First-principles data

When Sr2AgZn4Ga3 in P-4m2 is calculated with DFT-r2SCAN, the per-atom electron population of the occupied Ga(4p) states is 3.3 and the occupied Ga 4p band center relative to the Fermi level is -2.24 eV. When Al4CoLa in Pmma is calculated with DFT-r2SCAN, the per-atom electron population of the occupied La(5d) states is 2.4, the occupied La 5d band center relative to the Fermi level is -2.68 eV, the per-atom electron population of the occupied La(4f) states is 0.2, the occupied La 4f band center relative to the Fermi level is -1.69 eV, the per-atom electron population of the occupied Co(3d) states is 8.1 and the occupied Co 3d band center relative to the Fermi level is -2.17 eV. We ran DFT-r2SCAN on AuMoTiHf in P4mm and found that its per-atom electron population of the occupied Hf(5d) states is 3.0, its occupied Hf 5d band center relative to the Fermi level is -2.32 eV, its per-atom electron population of the occupied Ti(3d) states is 2.8, its occupied Ti 3d band center relative to the Fermi level is -1.62 eV, its per-atom electron population of the occupied Mo(4d) states is 5.5 and its occupied Mo 4d band center relative to the Fermi level is -1.76 eV. When Na2HoMoO8P in Ibca is calculated with DFT-r2SCAN, the per-atom electron population of the occupied Ho(5d) states is 1.2, the occupied Ho 5d band center relative to the valence band maximum is -2.92 eV, the per-atom electron population of the occupied Mo(4d) states is 3.4, the occupied Mo 4d band center relative to the valence band maximum is -3.24 eV, the per-atom electron population of the occupied P(3p) states is 1.0 and the occupied P 3p band center relative to the valence band maximum is -4.67 eV.